Calculated properties

compound	symmetry	functional	result
Sr4Ti3O10	I4/mmm	r²SCAN	average self-force constant of Sr 108 N/m; average self-force constant of Ti 327 N/m; average self-force constant of O 171 N/m
BMgO4V	Cmcm	r2SCAN+U	NN B–O separation 1.44 angstrom; NN V–O separation 1.94 angstrom; NN Mg–O separation 1.97 angstrom